Task: estimate the DFT-r2SCAN result for the DyFe2Ge2(001) surface (I4/mmm) (Ge termination above 2 Fe).
Answer: work function 4.59 eV

Task: estimate the r2SCAN with HSE06 band edges result for Ti2AlN on GaN(000-1) (remark: this method failed its lab check).
Answer: electron barrier -0.10 eV and hole barrier 3.25 eV

Q: What does DFT-r2SCAN give for SnO (Pmn2_1) ([001], [010] shear strain component = +3.6%) (remark: doubtful: the differences between the cells may be largely numerical noise or rounding)?
A: The mean electron mass is 0.35 m_e.

Task: estimate the DFT-r2SCAN result for AgBi3O6 (P21/c).
Answer: volume 14.8 Å³/atom